Calculated properties

| formula | symmetry | method | result |
|---|---|---|---|
| spinel ZnFe2O4 | Fd-3m | PBE+U | cell volume 622.7 Å³; number of atoms in the cell 56 |
| orthorhombic SrPbO3 | Pnma | DFT-HSE06 | unit cell volume 291.2 Å³; number of formula units Z 4; volume per atom 14.56 Å³ |
| ordered W0.5Mo0.5PI | Pmc21 | optB88-vdW | cell volume 285.2 Å³; number of atoms in the cell 12; volume per atom 23.77 Å³ |
| Heusler FeCo<sub>2</sub>Ge | - | DFT-r2SCAN | volume of the conventional unit cell 185.1 Å³; number of atoms in the cell 16 |
| YCuIn3 | Fmm2 | PET-MAD-S 1.6 (machine-learned potential) | volume of the conventional unit cell 451.0 Å³; number of atoms in the cell 20; volume per atom 22.55 Å³ |
| dimolybdenum trisulfide (Mo<sub>2</sub>S<sub>3</sub>) | P2<sub>1</sub>/m, monoclinic | rev-vdW-DF2 | cell volume V 163.8 Å³; number of formula units Z 2; volume per atom 16.38 Å³ |
| GaMnCr | I4mm, tetragonal | DFT-r2SCAN | cell volume (6 atoms) 85.68 Å³; volume per atom 14.28 Å³ |
| K2SeSO8 | P1 | vdW-DF-cx | cell volume 186.0 Å³; number of formula units Z 1 |
| Bi<sub>2</sub>Sc<sub>3</sub> | R-3m, rhombohedral | PET-OMAD-S (machine-learned potential) | cell volume (hexagonal axes, 30 atoms) 778.3 Å³; volume per atom 25.94 Å³ |
| CrPtO<sub>4</sub> | Cmmm, orthorhombic | DFT-HSE06 | unit cell volume 119.9 Å³; number of atoms in the cell 12 |
| MnLiSbSe<sub>4</sub> | I-4, tetragonal | DFT-r2SCAN | unit cell volume (14 atoms) 375.9 Å³ |
| Pb<sub>4</sub>Sr<sub>2</sub>Te<sub>3</sub>Se<sub>3</sub> | C2/m, monoclinic | MACE-MPA-0 (machine-learned potential) | volume of the conventional unit cell 807.5 Å³; number of formula units Z 2 |
| ZnAg<sub>2</sub>Sc<sub>3</sub> | P4/mmm, tetragonal | DFT-r2SCAN | unit cell volume (6 atoms) 116.6 Å³ |
| Ag<sub>4</sub>AuSc<sub>5</sub> | P4/mmm, tetragonal | DFT-r2SCAN | unit cell volume (10 atoms) 198.3 Å³ |
| LaNaFr<sub>2</sub>Cl<sub>6</sub> | P-3m1, trigonal | r2SCAN0 | volume of the unit cell (Z = 1) 349.0 Å³ |
| Al<sub>6</sub>AsP<sub>2</sub>Sb<sub>3</sub> | Cm, monoclinic | DFT-r2SCAN | conventional cell volume (Z = 2) 604.4 Å³; volume per atom 25.18 Å³ |